{"compound": "Ce2PI2", "space_group": "P-3m1", "method": "r²SCAN+D4", "interlayer slip barrier per unit area [meV/Å^2]": 0.94, "sliding barrier ΔE_slide (larger value if there are two inequivalent gaps) [meV/Å^2]": 0.94}
{"compound": "monoclinic VTe2", "space_group": "C2/m", "method": "r²SCAN+rVV10", "interlayer slip barrier per unit area [meV/Å^2]": 4.18, "sliding barrier ΔE_slide (larger value if there are two inequivalent gaps) [meV/Å^2]": 4.18}